First-principles data

Crystal; Space group; Case; Method; Remark; Surface IP [eV]
Ba2MnSi2O7; C2/c; (110) surface, ending in O over O and BaSi, from the bulk band edges; HSE06; -; 5.81
Sb4SiTe7; P-3m1; (0001) facet, top layer Te, then Sb, Te and Si, from the bulk band edges; r2SCAN+rVV10; -; 4.46
Ni5O8; C2/m; (100) facet, 13.5 Å film; vdW-DF2; not the ground state; 5.38
V2O5; P21/c; sheet, 2 layers; rVV10; -; 8.81
Li2BaSrSb2; P-3m1; (11-20) surface, 7.2 Å film; TASK; -; 3.38
In7GaO12; C2/c; (21-1) surface, ending in 3 O over 2 O, from the bulk band edges; HSE06; -; 7.52
BeGeP2; I-42d; (110) facet; r2SCAN+rVV10; -; 5.64
Sr2ZnGe2O7 melilite; -; (110) facet, top layer Sr, then 2 O, from the bulk band edges; r2SCAN; -; 5.65
CuAlTeSe; I2_12_12_1; (101) facet, top layer Se, then Al, from the bulk band edges; HSE06; -; 5.86
KLaTe2; R-3m; (10-14) facet; r2SCAN+rVV10; -; 4.88
silver zinc pyrophosphate; P4_2/mnm; (001) facet, top layer a half-occupied layer of Ag, then 7 O, from the bulk band edges; HSE06; -; 6.33
In5As3S3; Pmm2; (010) facet, top layer InAs, then InS, from the bulk band edges; r2SCAN+rVV10; -; 5.30
ordered CdSn0.5Si0.5P2; I-4; (101) facet, top layer a half-occupied layer of P, then Cd, P and Sn, from the bulk band edges; HSE06; -; 5.20
Ge2As2Te5; P-3m1; (0001) facet; r2SCAN+D4; -; 4.83
InAl2P3; Cmc2_1; (110) facet; r2SCAN; -; 5.80
BaThSiO5; P2_1/c; (10-1) facet; r2SCAN; -; 6.19